Simulation summary

Calculations on MgCd2Zn5O8 (space group No. 156) with SevenNet-0 (machine-learned potential) yield a unit cell volume of 215.1 Å³ and a number of formula units Z of 1. Calculations on Hg2O (space group No. 63) with DFT (PBEsol) yield a unit cell volume (12 atoms) of 234.8 Å³. With r2SCANh, we obtain for AgAlGeSe4 (space group No. 82) a unit cell volume of 355.3 Å³ and a number of formula units Z of 2. Calculations on HgZn2SSe2 (space group No. 119) with DFT (PBEsol) yield a unit cell volume (Z = 2) of 278.7 Å³. With PET-OMAD-S (machine-learned potential), we obtain for CsRb3Au4 (space group No. 229) a unit cell volume of 538.2 Å³ and a number of atoms in the cell of 16. Calculations on TiSnSe2Te2 (space group C2/m) with PET-MAD-S 1.6 (machine-learned potential) (remark: doubtful: it relaxed to a cell whose proportions differ from the given one's by over 8%) yield a unit cell volume (Z = 2) of 351.0 Å³. Calculations on CuZnS2 (space group No. 156) with DFT (PBEsol) yield a unit cell volume of 71.92 Å³ and a number of atoms in the cell of 4. Calculations on MgCdZn4O6 (space group No. 156) with hybrid DFT (HSE06) yield a unit cell volume of 152.0 Å³ and a number of formula units Z of 1. With MACE-MPA-0 (machine-learned potential), we obtain for Pb2ZrRuO6 (space group No. 160) a unit cell volume (hexagonal axes, Z = 3) of 416.7 Å³. Calculations on BaSrMn2O6 (space group No. 187) with MACE-MPA-0 (machine-learned potential) (remark: not the ground state) yield a unit cell volume of 138.1 Å³, a number of formula units Z of 1 and a volume per atom of 13.81 Å³. Calculations on CaCu3O4 (space group Cmmm) with r2SCAN+rVV10 yield a unit cell volume of 188.6 Å³, a number of atoms in the cell of 16 and a volume per atom of 11.79 Å³. Calculations on TeI2 (space group P21/c) with r2SCAN+rVV10 yield a unit cell volume of 237.3 Å³, a number of atoms in the cell of 6 and a volume per atom of 39.55 Å³. With DFT (r2SCAN), we obtain for RhBe3 (space group No. 164) a unit cell volume (8 atoms) of 75.12 Å³ and a volume per atom of 9.390 Å³. Calculations on CuSbSe (space group No. 62) with optB86b-vdW yield a unit cell volume (Z = 4) of 299.6 Å³. Calculations on In6As5Sb (space group No. 156) with DFT (LDA) yield a unit cell volume (12 atoms) of 344.0 Å³. With DFT (r2SCAN), we obtain for Sc2CuIn (space group Fm-3m) a unit cell volume (16 atoms) of 318.6 Å³. Calculations on triclinic CuWO4 with r2SCAN+U+rVV10 yield a unit cell volume of 131.4 Å³ and a number of formula units Z of 2. With DFT (PBE), we obtain for Zr2MnCo4Sn (space group I41/amd) a unit cell volume (32 atoms) of 475.2 Å³. Calculations on ScGa(BO3)2 (space group R-3) with DFT (r2SCAN) yield a unit cell volume (hexagonal axes, 30 atoms) of 278.4 Å³. Calculations on VSi2 (space group Fddd) with DFT (r2SCAN) yield a unit cell volume (Z = 8) of 300.2 Å³ and a volume per atom of 12.51 Å³. With PBE+D3(BJ)-ATM, we obtain for NaLiO2 (space group P3m1) a unit cell volume (8 atoms) of 82.81 Å³. With optB88-vdW, we obtain for Ba2Te3S (space group No. 1) a unit cell volume of 233.2 Å³ and a number of formula units Z of 1. With r2SCAN+rVV10, we obtain for LaBiOTe2 (space group No. 166) a unit cell volume (hexagonal axes, Z = 6) of 860.4 Å³. With DFT (r2SCAN), we obtain for LiCuO2 (space group C2/m) a unit cell volume (Z = 2) of 74.32 Å³ and a volume per atom of 9.290 Å³. With DFT (PBEsol), we obtain for VMoO5 (space group No. 107) a unit cell volume of 228.0 Å³ and a number of formula units Z of 2. Calculations on Sn2S3 (space group C2/m) with rVV10 yield a unit cell volume of 242.4 Å³, a number of formula units Z of 2 and a volume per atom of 24.24 Å³. With HSE06+D3(BJ), we obtain for ScFClI (space group No. 160) a unit cell volume (hexagonal axes, 12 atoms) of 252.2 Å³. Calculations on LuMn2Si2 (space group No. 139) with DFT (PBEsol) yield a unit cell volume of 146.4 Å³ and a number of atoms in the cell of 10. Calculations on Mg2Ru (space group P-62m) with DFT (r2SCAN) yield a unit cell volume of 146.3 Å³ and a number of formula units Z of 3. Calculations on Cu3HgS8 (space group R-3) with r2SCAN+rVV10 yield a unit cell volume (hexagonal axes) of 618.1 Å³ and a number of formula units Z of 3. Calculations on monoclinic BaBiO3 (space group No. 12) with MACE-MPA-0 (machine-learned potential) yield a unit cell volume (20 atoms) of 343.8 Å³. Calculations on BeAgAuGeO4 (space group No. 82) with DFT (r2SCAN) yield a unit cell volume (Z = 2) of 190.2 Å³ and a volume per atom of 11.89 Å³.